First-principles data

## cubic Au7Ge (space group Fm-3m)
r2SCAN results
E_hull: 82 meV per atom
cohesive energy E_c: 3.40 eV per atom
N(E_F): 0.25 per eV per atom
γ_band: 4.72 mJ/(mol K²)
ρ: 17.07 g/cm³
formation enthalpy with spin-orbit coupling: 0.085 eV per atom

## Sc5SiS4 (space group I4/m)
r2SCAN results
E_hull: 2 meV per atom
cohesive energy E_c: 5.54 eV per atom
N(E_F): 0.40 per eV per atom
γ_band: 9.5 mJ/(mol K²)
ρ: 3.46 g/cm³

## tetragonal Cr3RhIr4 (space group I4/mmm)
r2SCAN results
E_hull: 0.0 meV per atom
cohesive energy E_c: 5.78 eV per atom
N(E_F): 0.73 per eV per atom
γ_band: 13.76 mJ/(mol K²)
ρ: 15.61 g/cm³
formation enthalpy with spin-orbit coupling: -0.237 eV per atom

## tetragonal Pt12Ga3Si (space group P4/mmm)
r2SCAN results
E_hull: 72 meV per atom
cohesive energy E_c: 5.52 eV per atom
N(E_F): 0.53 per eV per atom
γ_band: 19.8 mJ/(mol K²)
ρ: 18.05 g/cm³
formation enthalpy with spin-orbit coupling: -0.411 eV per atom